Calculated properties

Crystal & Symmetry & Theory & Result \\
\hline
Zr2Ni5Ir & Pbam & r²SCAN & unscreened Drude ħω_p 3.27 eV; smallest eigenvalue of the unscreened plasma frequency tensor 3.00 eV; ħω of the lowest plasmon 14.89 eV; solar-weighted absorptance of an optically thick sample 41 %; visible transmittance T$_{vis}$ at a film thickness of 10 nm 10 %; width of the photon-energy range with hyperbolic dispersion 0.00 eV \\
BaNi$_{5}$P$_{2}$ & #71 & r²SCAN & unscreened Drude ħω_p 3.05 eV; smallest eigenvalue of the unscreened plasma frequency tensor 1.85 eV; ħω of the lowest plasmon 12.80 eV; solar-weighted absorptance of an optically thick sample 47 %; visible transmittance T$_{vis}$ at a film thickness of 10 nm 30 %; width of the photon-energy range with hyperbolic dispersion 0.00 eV \\
Ca3Pt2In & Immm & r²SCAN & unscreened Drude ħω_p 4.41 eV; smallest eigenvalue of the unscreened plasma frequency tensor 3.54 eV; ħω of the lowest plasmon 10.20 eV; localized surface plasmon resonance quality factor −ε$_{1}$/ε$_{2}$ at 633 nm 0.21; solar-weighted absorptance of an optically thick sample 43 %; visible transmittance T$_{vis}$ at a film thickness of 10 nm 39 % \\
TiW & #227 & r²SCAN & unscreened Drude ħω_p 6.54 eV; ħω of the lowest plasmon 10.33 eV; localized surface plasmon resonance quality factor −ε$_{1}$/ε$_{2}$ at 633 nm 0.00; solar-weighted absorptance of an optically thick sample 40 %; visible transmittance T$_{vis}$ at a film thickness of 10 nm 26 %; average imaginary part of the interband relative permittivity (800–2500 nm) 21 \\
GeLaNRh & #129 & r²SCAN & unscreened Drude ħω_p 3.66 eV; ħω of the lowest plasmon 12.99 eV; solar-weighted absorptance of an optically thick sample 63 %; visible transmittance T$_{vis}$ at a film thickness of 10 nm 48 %; width of the photon-energy range with hyperbolic dispersion 0.00 eV; average imaginary part of the interband relative permittivity (800–2500 nm) 6.5 \\
Au$_{2}$Sr$_{3}$Zn$_{9}$ & #71 & r²SCAN & unscreened Drude ħω_p 4.27 eV; smallest eigenvalue of the unscreened plasma frequency tensor 3.96 eV; ħω of the lowest plasmon 10.76 eV; localized surface plasmon resonance quality factor −ε$_{1}$/ε$_{2}$ at 633 nm 0.77; solar-weighted absorptance of an optically thick sample 30 %; visible transmittance T$_{vis}$ at a film thickness of 10 nm 28 % \\
GaPd$_{8}$Sb$_{2}$ & #71 & r²SCAN & unscreened Drude ħω_p 4.35 eV; smallest eigenvalue of the unscreened plasma frequency tensor 3.85 eV; localized surface plasmon resonance quality factor −ε$_{1}$/ε$_{2}$ at 633 nm 0.36; solar-weighted absorptance of an optically thick sample 37 %; visible transmittance T$_{vis}$ at a film thickness of 10 nm 26 %; width of the photon-energy range with hyperbolic dispersion 0.00 eV \\
AlGa$_{2}$Zn$_{8}$ & #12 & r²SCAN & unscreened Drude ħω_p 8.10 eV; smallest eigenvalue of the unscreened plasma frequency tensor 6.65 eV; ħω of the lowest plasmon 13.18 eV; localized surface plasmon resonance quality factor −ε$_{1}$/ε$_{2}$ at 633 nm 0.76; solar-weighted absorptance of an optically thick sample 20 %; visible transmittance T$_{vis}$ at a film thickness of 10 nm 10 % \\
YCuSn & P63/mmc & r²SCAN & unscreened Drude ħω_p 3.02 eV; smallest eigenvalue of the unscreened plasma frequency tensor 2.15 eV; ħω of the lowest plasmon 13.67 eV; localized surface plasmon resonance quality factor −ε$_{1}$/ε$_{2}$ at 633 nm 0.34; solar-weighted absorptance of an optically thick sample 47 %; visible transmittance T$_{vis}$ at a film thickness of 10 nm 38 % \\
Bi$_{6}$CaSc$_{5}$ & #12 & r2SCAN+rVV10 & unscreened Drude ħω_p 2.85 eV; ħω of the lowest plasmon 14.82 eV; threshold photon energy ħω_ib for interband absorption 0.42 eV; solar-weighted absorptance of an optically thick sample 55 %; visible transmittance T$_{vis}$ at a film thickness of 10 nm 28 %; width of the photon-energy range with hyperbolic dispersion 0.00 eV \\
ScZn$_{11}$ & #141 & r²SCAN & unscreened Drude ħω_p 3.98 eV; smallest eigenvalue of the unscreened plasma frequency tensor 3.71 eV; ħω of the lowest plasmon 12.50 eV; solar-weighted absorptance of an optically thick sample 34 %; visible transmittance T$_{vis}$ at a film thickness of 10 nm 8 %; width of the photon-energy range with hyperbolic dispersion 0.00 eV \\